Q: What does PBEsol give for triclinic Ga5SbP6 (space group P1, no. 1)?
A: The unit cell volume (Z = 1) is 250.6 Å³ and the volume per atom is 20.88 Å³.

Task: estimate the PBEsol result for tetragonal PtZrSi (space group P4222, no. 93).
Answer: unit-cell volume 228.4 Å³ and number of formula units Z 4

Q: What does MACE-MPA-0 (machine-learned potential) give for rhombohedral Ru3WGe4 (space group R3, no. 146)?
A: The unit cell volume (hexagonal axes) is 352.9 Å³ and the number of atoms in the cell is 24.

Task: estimate the r²SCAN result for Fe5Co3Pt2 (space group P4/mmm).
Answer: cell volume (Z = 1) 124.4 Å³ and volume per atom 12.44 Å³